First-principles data

Crystal  Space group  Theory  Remark  Result
(111) cesium dititanate surface  C2/m  r2SCAN  -  surface energy 0.41 J/m²
LuSi on β-Ga₂O₃ (100)  -  r²SCAN with HSE06 band edges  this method failed its lab check  hole barrier 4.06 eV